Computed values

Formula	Symmetry	Theory	Result
Ag4Ga3	Cm, No. 8	r2SCAN	unit cell volume 239.1 Å³; number of formula units Z 2
Al2Lu3NY3	Fmm2, No. 42	HISS	unit cell volume 854.3 Å³; number of formula units Z 4
Ag2Rb2S4Th	C2/m, No. 12	PET-OMat-S (machine-learned potential)	unit cell volume 486.9 Å³; number of atoms in the cell 18
AsCa4HfS23Sc7Zr4	P1, No. 1	r²SCAN+rVV10	unit cell volume 931.6 Å³; number of atoms in the cell 40; volume per atom 23.29 Å³